DFT results

With DFT-r2SCAN, we obtain for L12 Cu3Au (100) (terminated by 2 Cu, with CuAu beneath and, on the other side, CuAu-terminated, with 2 Cu beneath) an average surface formation energy of 1.54 J m⁻² and an average of the principal surface stresses (mean of both faces, tension positive) of 1.6 N/m. With DFT-r2SCAN, we obtain for the (0001) surface of MnFeGe in P-3m1 (ending in Ge over Fe and, on the other side, ending in Mn over Ge) an average surface formation energy of 1.20 J m⁻² and an average of the principal surface stresses (mean of both faces, tension positive) of 1.2 N/m. With DFT-r2SCAN, we obtain for Fe2Pd3Au (001) in P4/mmm (Pd-terminated, with Fe beneath and, on the other side, Au-terminated, with Pd beneath) an average surface formation energy of 1.23 J m⁻² and an average of the principal surface stresses (mean of both faces, tension positive) of 2.2 N/m. With DFT-r2SCAN, we obtain for Cu3Co(PO4)4 (010) in Pm (terminated by 2 O, with CuCoP2O4 beneath and, on the other side, terminated by 2 O, with Cu2P2O4 beneath) an average surface formation energy of 0.48 J m⁻² and an average of the principal surface stresses (mean of both faces, tension positive) of 1.6 N/m. With DFT-r2SCAN, we obtain for the (0001) surface of ZrAuZn4 in P6/mmm (ending in Au over 2 Zn and, on the other side, ending in 2 Zn over Zr) an average surface formation energy of 1.14 J m⁻² and an average of the principal surface stresses (mean of both faces, tension positive) of -1.2 N/m. With DFT-r2SCAN, we obtain for ErPtSb (311) in F-43m (Pt-terminated, with Sb beneath and, on the other side, Er-terminated, with Sb beneath) an average surface formation energy of 1.52 J m⁻² and an average of the principal surface stresses (mean of both faces, tension positive) of 0.5 N/m. With DFT-r2SCAN, we obtain for a (110)-oriented surface of ditantalum boride (Ta2B) in I4/mcm (Ta-terminated, with 2 B beneath and, on the other side, terminated by 2 Ta, with Ta beneath) an average surface formation energy of 3.64 J m⁻² and an average of the principal surface stresses (mean of both faces, tension positive) of 3.2 N/m. Calculations on Ag2CdGeS4 (101) in I-42m (terminated by a half layer of Cd, with S beneath) with DFT-r2SCAN yield an average surface formation energy of 0.46 J m⁻² and an average of the principal surface stresses (mean of both faces, tension positive) of -0.1 N/m.